r²SCAN+rVV10 predicts that Pn-3m SiC2N4(111) on R-3 Te4O9(0001) has a closest atomic contact across the interface of 1.65 Å.
r2SCAN predicts that tetragonal Ca2AuGa7 in #99 has a n(Au 5d) per atom summed over filled states of 9.6, a barycentre of the filled part of the Au 5d band referenced to the Fermi energy of -5.38 eV, a n(Ga 4s) per atom summed over filled states of 1.1, a barycentre of the filled part of the Ga 4s band referenced to the Fermi energy of -6.67 eV, a n(Ga 4p) per atom summed over filled states of 2.3 and a barycentre of the filled part of the Ga 4p band referenced to the Fermi energy of -3.63 eV.